Computed values

compound	space group	method	energy above the convex hull [meV atom⁻¹]	energy of cohesion [eV per atom]	D_calc [g/cm^3]	formation energy with SOC [eV per atom]
Cs₂Sc₂HfSe₆	C2/m	r2SCAN+rVV10	0.0	4.81	5.02	-1.817